DFT results

Within HSE06+SOC, n-type carriers in In2Se3TeZn (space group No. 1) is found to have an absolute Seebeck coefficient S(T = 600 K) at doping level N = 1e+18 cm⁻³ of -344 uV/K, an absolute Seebeck coefficient S(T = 600 K) at doping level N = 1e+19 cm⁻³ of -162 uV/K and an absolute Seebeck coefficient S(T = 600 K) at doping level N = 1e+20 cm⁻³ of -58 uV/K.